amorphous O0.6667Hf0.1667Si0.1667, point defect Fe_{Hf}, site-averaged by HSE (remark: this method missed its lab check; a learned potential made the glass; only 3 of 6 sites gave a value) -> unrelaxed charge transition level from E_VBM, -1 → 0 in the -1 geometry 0.24 eV, E_CBM − ε_vert(-1→0) 5.68 eV
SrYAgTe2Se [Cmcm] by r2SCAN with spin–orbit coupling (remark: The undoped crystal's own electrons and holes change the coefficient by 10 μV/K or more up to 10¹⁸ per cm³ at 900 K, and the second set's often at heavier doping and lower temperature too. Those values hang on the gap, and on giving electrons and holes the same relaxation time. r2SCAN usually makes a gap too narrow. HSE06 gives these bands a gap of 1.37 eV) -> intrinsic thermopower at 600 K 23 μV/K, intrinsic thermopower at 900 K -9 μV/K
ordered Ba0.5Ca0.5RuO4 [R-3], point defect H_{i}^×, 36-atom host supercell, chemical potentials taken from the elemental phases by MACE-MPA-0 (machine-learned potential) -> ΔEf -1.2 eV
CuO8W2Y [P-1], point defect Mg_{Y} by r2SCAN with HSE06 band edges (remark: further charges may be stable) -> charge-state transition level (0/−1) referenced to the VBM 0.45 eV, charge-state transition level (0/−1) under the CBM 1.92 eV